Calculations on Gd2AsO5 in P-1 (temperature: 300) with Boltzmann equation in the hybrid HSE06 (remark: without scattering by spins) yield a directionally averaged HSE06 κ$_L$ at 300 K of 1.83 W/(m K), a lattice thermal conductivity along the least conductive direction at 300 K (BTE, HSE06) of 1.39 W/(m K) and a κ$_L$ anisotropy (max/min) at 300 K from the HSE06 phonon BTE of 1.66.